First-principles data

## monoclinic CaV2O6 (calcium metavanadate) (C2/m)
r2SCAN results
K/G: 1.15
P-wave velocity V_P: 4.85 km s⁻¹
transverse sound velocity: 3.08 km s⁻¹
Debye velocity: 3.38 km s⁻¹
characteristic Debye temperature Θ: 416 K
lower limit of lattice thermal conductivity: 1.0 W m-1 K-1

## FeB-type titanium monosilicide, biaxial ε_∥ = +1.6%, (100) plane
PBEsol results
remark: without LO-TO splitting
top zone-centre optical mode: 447 cm⁻¹

## orthorhombic Al2 Ga1 N4 Sc1 (Cmmm)
PBEsol results
lowest zone-center optical phonon frequency (negative if imaginary): 176.2 cm⁻¹
⟨ε_∞⟩: 7.073
lattice thermal conductivity (κ_xx + κ_yy + κ_zz)/3 at 300 K: 14.52 W m-1 K-1
κ_l,avg (300 K, no isotope scattering): 14.60 W m-1 K-1
directionally averaged long-wavelength refractive index: 2.660

## monoclinic Ba2B2O5 (barium pyroborate) (P2_1/c), at T = 300 K
r2SCAN results
a-axis lattice thermal conductivity: 1.9 W m-1 K-1
b-axis lattice thermal conductivity: 1.5 W m-1 K-1
lattice part of the thermal conductivity along c: 1.3 W m-1 K-1

## rhombohedral Cu2 Ru1 Sc4 (R-3m)
r2SCAN results
plasma frequency ω_p: 3.49 eV
rms electron group velocity at E_F: 3.46 ×10⁵ m/s
ρ_0λ product: 14.8 ×10⁻¹⁶ Ω m²
lowest free-carrier plasma energy: 3.47 eV
max. plasma freq.: 3.53 eV
product of resistivity and electron mean free path along the most favourable axis: 14.3 ×10⁻¹⁶ Ω m²

## SrMg (110) contact on MnTiO3 (10-14)
r2SCAN+rVV10 with HSE06 band edges results
remark: this method failed a lab check: a barrier's change between two metals on one substrate
Schottky barrier to the conduction band: 0.61 eV
Schottky barrier to the valence band: 2.74 eV

## rhombohedral Ca1 Cl6 Ge1 Na2 (R3)
HSE06 results
theoretical VBM–CBM gap: 5.06 eV

## tetragonal Ag1 Cu4 Ge3 La2 (P-4m2)
r2SCAN results
average Bader charge of La: 1.55 e
average Bader charge of Cu: -0.24 e
average Bader charge of Ag: -0.33 e
average Bader charge of Ge: -0.60 e